Calculated properties

Compound & Symmetry & Theory & Result \\
\hline
Cs3MnF7 & P4/mbm & HSE & cell volume V 452.1 Å³; number of atoms in the cell 22; volume per atom 20.55 Å³ \\
Li4Si2H & C2/m, monoclinic & r²SCAN & cell volume V 365.4 Å³; number of atoms in the cell 28; volume per atom 13.05 Å³ \\
CoPtSi4 & P4/mmm, tetragonal & LDA & cell volume V (Z = 1) 83.52 Å³ \\
LiTaN2 & R-3m, rhombohedral & r²SCAN & cell volume V (hexagonal axes) 124.9 Å³; number of formula units Z 3 \\
Co2NiSi6 & Cmcm, orthorhombic & GFN1-xTB (tight binding) & cell volume V (36 atoms) 503.1 Å³; volume per atom 13.97 Å³ \\
IrSi2 & Fm-3m & LDA & cell volume V 179.7 Å³; number of formula units Z 4 \\
Rb & Im-3m & r²SCAN & cell volume V 189.9 Å³; number of atoms in the cell 2 \\
CaYPTe & R3m, rhombohedral & SG4 & cell volume V (hexagonal axes, Z = 3) 315.0 Å³ \\
SrMoAsO2 & P4/mmm, tetragonal & GGA-PBEsol & cell volume V 80.93 Å³; number of formula units Z 1 \\
MoIrRh3Ni3 & P-4m2, tetragonal & r2SCAN+rVV10 & cell volume V (8 atoms) 101.8 Å³; volume per atom 12.72 Å³ \\
LaAuSi & P63/mmc & WC & cell volume V 136.8 Å³; number of formula units Z 2 \\
Li3CuCl4 & I-42m, tetragonal & mBEEF & cell volume V (Z = 2) 317.7 Å³ \\
Li2Ni4Al3Sn & R3m & r²SCAN & cell volume V (hexagonal axes) 378.6 Å³; number of atoms in the cell 30 \\
Hf2Mo2C3 & I4/mmm, tetragonal & GGA-PBEsol & cell volume V (14 atoms) 172.4 Å³ \\
Ba2H3Br & P-3m1, trigonal & SOGGA & cell volume V (6 atoms) 122.8 Å³ \\
IrSbTe & P213 & PET-OMAD-S (machine-learned potential) & cell volume V 264.0 Å³; number of formula units Z 4 \\
nantokite (copper monochloride) & - & PBEsol+U & cell volume V 149.2 Å³; number of atoms in the cell 8 \\
FeNiPt2 & P-1, triclinic & PET-OMat-S (machine-learned potential) & cell volume V (8 atoms) 106.0 Å³; volume per atom 13.25 Å³ \\
Pb4CdS2Se3 & R-3m, rhombohedral & AM05+U & cell volume V (hexagonal axes, 30 atoms) 784.7 Å³ \\
CuCd(OH)4 & P21, monoclinic & r2SCAN+D4 & cell volume V 178.6 Å³; number of atoms in the cell 20 \\
Zn4SSeTe2 & P-42m, tetragonal & LDA & cell volume V (8 atoms) 186.7 Å³ \\
Ti2Fe4GeC & R-3m, rhombohedral & GGA-PBEsol & cell volume V (hexagonal axes) 254.2 Å³; number of atoms in the cell 24 \\
NbNi3 & Pmmn, orthorhombic & LAK & cell volume V 101.0 Å³; number of formula units Z 2 \\
SnGeSi2O8 & P1, triclinic & rigid-ion Morse (force field) & cell volume V (12 atoms) 262.7 Å³ \\